{"formula": "rhombohedral BiO24P6Ta3", "sg": "R3", "xc": "DFT-r2SCAN", "hole effective mass in the ab plane [m_0]": 22, "c-axis hole mass mh,c [m_0]": 23}
{"formula": "tetragonal Ge4LaNi9", "sg": "I4/mcm", "xc": "DFT-r2SCAN", "La-5d N(EF) per eV per La atom": 0.72, "La-4f N(EF) per eV per La atom": 0.096, "Ni-3d N(EF) per eV per Ni atom": 0.87, "Ge-4s N(EF) per eV per Ge atom": 0.059, "Ge-4p N(EF) per eV per Ge atom": 0.46}
{"formula": "monoclinic O9P2Sr2V", "sg": "Cc", "xc": "r2SCAN+U", "bulk modulus divided by modulus of rigidity": 1.87, "longitudinal sound velocity vL [km/s]": 6.54, "transverse elastic wave velocity vt [km/s]": 3.65, "average elastic wave velocity vm [km/s]": 4.06, "Debye temperature TD [K]": 528, "κ_min [W m-1 K-1]": 1.5}
{"formula": "InCrO4F", "sg": "C2/m", "xc": "DFT-r2SCAN", "b-axis hole effective mass [m_0]": 2.9, "hole eff. mass (2° from ab-plane normal) [m_0]": 3.4, "hole eff. mass (2° from a) [m_0]": 12}
{"formula": "orthorhombic AlHf2Rh5", "sg": "Pbam", "xc": "DFT-r2SCAN", "reflectivity for light of wavelength 450 nm [%]": 52, "reflectivity for light of wavelength 550 nm [%]": 52, "reflectivity for light of wavelength 633 nm [%]": 51, "reflectivity for light of wavelength 650 nm [%]": 50}
{"formula": "rhombohedral Au2LiZn4", "sg": "R-3m", "xc": "PET-MAD-S 1.6 (machine-learned potential)", "lowest optical-branch frequency at the BZ center (negative for an imaginary mode) [1/cm]": 26.84}
{"formula": "tetragonal AgAlMg2Se4", "sg": "I-42m", "case": "inner-shell 2p electrons of Mg atoms, reference: magnesium, in space group 194", "xc": "DFT-r2SCAN", "core-level binding energy referenced to the VBM [eV]": 49.70, "core-level binding energy shift [eV]": 0.20, "initial-state core-level shift [eV]": -1.10, "screening correction to the initial-state core-level shift [eV]": 1.30}
{"formula": "Ca2Ir3PdSn4", "sg": "P-4m2", "xc": "DFT-r2SCAN", "width of the photon-energy range with hyperbolic dispersion [eV]": 0.00, "average interband dielectric loss factor ε″ over the 800–2500 nm band": 46}